DFT results

Compound	Space group	Functional	Formation energy [eV atom⁻¹]
triclinic ordered CuTe0.25Se0.25S1.5	P1	PET-OMat-S (machine-learned potential)	-0.07